Simulation summary

## La2V2C3 in C2/m
PET-OMat-S (machine-learned potential) results
unit cell volume: 227.2 Å³
number of atoms in the cell: 14

## tetragonal Fr₂UF₈ in I4/mmm
r2SCAN+U results
conventional cell volume (22 atoms): 591.4 Å³

## K2NiO3 in Cmcm
DFT (r2SCAN) results
cell volume V (24 atoms): 421.4 Å³

## tetragonal GaBSi₄P₂ in I-4
DFT (r2SCAN) results
cell volume (Z = 2): 279.3 Å³
volume per atom: 17.46 Å³

## trigonal Cd₅ZnS₆ in P3m1
BEEF-vdW results
unit cell volume: 306.9 Å³
number of formula units Z: 1

## ScInAlN3 in I4mm
PET-OMat-S (machine-learned potential) results
unit cell volume (12 atoms): 134.4 Å³
volume per atom: 11.20 Å³

## NaNdS2 in R-3m
r2SCAN+rVV10 results
volume of the conventional unit cell (hexagonal axes, 12 atoms): 287.8 Å³

## rhombohedral CaZnPH in R-3m
DFT (r2SCAN) results
volume of the conventional unit cell (hexagonal axes): 398.8 Å³
number of formula units Z: 6

## K16Cd8OTe15 in P-1
r2SCAN+rVV10 results
cell volume: 2900 Å³
number of atoms in the cell: 80

## orthorhombic WMo₃N₄ in Cmm2
DFT (r2SCAN) results
unit cell volume: 161.7 Å³
number of formula units Z: 2

## monoclinic K₂Ru₃O₈ in C2/m
DFT (r2SCAN) results
unit cell volume (Z = 2): 384.8 Å³

## orthorhombic CsAuMnTe₂ in Cmme
hybrid DFT (HSE06) results
remark: not the ground state
conventional cell volume: 730.8 Å³
number of atoms in the cell: 20

## Ba2SiGeO6 in P21
DFT (r2SCAN) results
cell volume: 331.7 Å³
number of formula units Z: 2

## Na5LiSbAs in R3m
DFT (r2SCAN) results
conventional cell volume (hexagonal axes): 620.3 Å³
number of formula units Z: 3
volume per atom: 25.85 Å³

## orthorhombic Li₂PdC₂ in Immm
DFT (r2SCAN) results
unit-cell volume (10 atoms): 138.9 Å³

## tetragonal RbLa₂I₅ in I4/mcm
r2SCAN+rVV10 results
unit cell volume: 1215 Å³
number of formula units Z: 4

## rhombohedral Ca₂RhPt₃ in R-3m
AM05 results
unit cell volume (hexagonal axes, 18 atoms): 322.8 Å³
volume per atom: 17.93 Å³

## Pd5Zn in C2/m
PET-OMat-S (machine-learned potential) results
cell volume V: 181.0 Å³
number of atoms in the cell: 12
volume per atom: 15.09 Å³

## rhombohedral SrCrF₆ in R-3m
DFT (r2SCAN) results
unit cell volume (hexagonal axes, Z = 3): 298.9 Å³

## hexagonal MgAuGa in P-62m
SevenNet-0 (machine-learned potential) results
cell volume V: 162.6 Å³
number of atoms in the cell: 9
volume per atom: 18.06 Å³

## monoclinic MoTe₂O₇ in P2₁/c
DFT (r2SCAN) results
unit cell volume: 600.0 Å³
number of atoms in the cell: 40

## rhombohedral Ba₂Be₂SnO₆ in R-3m
hybrid DFT (HSE06) results
unit cell volume (hexagonal axes, Z = 3): 433.9 Å³
volume per atom: 13.15 Å³

## monoclinic Ce₂AuN₂Br in P2₁/m
DFT (r2SCAN) results
unit cell volume: 233.3 Å³
number of atoms in the cell: 12

## tetragonal Rb₂CoPdF₆ in P4/mmm
r2SCAN+U results
unit-cell volume: 149.7 Å³
number of atoms in the cell: 10

## tetragonal Na₂Li₂Cl₃Br in P4/mmm
DFT-PBEsol results
unit cell volume: 163.1 Å³
number of formula units Z: 1

## orthorhombic In₄PAs₃ in Pmm2
PET-OMat-S (machine-learned potential) results
unit-cell volume: 230.6 Å³
number of formula units Z: 1

## tetragonal Na₂CuAsS₄ in I-42m
hybrid DFT (HSE06) results
cell volume: 370.3 Å³
number of formula units Z: 2
volume per atom: 23.15 Å³

## cubic Cs₂KCoC₆N₆ in Fm-3m
DFT-PBEsol results
unit cell volume (Z = 4): 1499 Å³

## t-HfO₂
DFT (r2SCAN) results
unit cell volume (Z = 2): 66.56 Å³

## orthorhombic YTaN₂ in Pnma
DFT (r2SCAN) results
cell volume V (16 atoms): 200.6 Å³

## MgCo2O4 in Fd-3m
DFT-PBEsol results
conventional cell volume (56 atoms): 525.2 Å³
volume per atom: 9.379 Å³

## A15 Zr₃Au
PET-OMat-S (machine-learned potential) results
volume of the unit cell (8 atoms): 169.3 Å³